First-principles data

We ran DFT-r2SCAN on DyMg [Pm-3m] and found that its shear modulus is 22 GPa and its Young's modulus (Y) is 56 GPa. We ran r2SCAN+U on columbite-type nickel(II) metavanadate and found that its shear modulus is 75 GPa and its Young's modulus (Y) is 196 GPa. We ran r2SCAN+rVV10 on AuSrBaP [F-43m, no. 216] and found that its shear modulus is 25.9 GPa, its Young's modulus (Y) is 65.7 GPa, its negative ratio of transverse to axial strain is 0.27, its calculated density is 6.70 g/cm³, its bulk modulus under hydrostatic loading is 47.2 GPa and its universal anisotropy factor A_U is 0.57. We ran DFT-r2SCAN on AuRhTeO6 [P-31c] and found that its shear modulus is 34.5 GPa, its Young's modulus (Y) is 95.8 GPa, its negative ratio of transverse to axial strain is 0.39, its calculated density is 8.11 g/cm³, its bulk modulus under hydrostatic loading is 130 GPa and its universal anisotropy factor A_U is 6.0.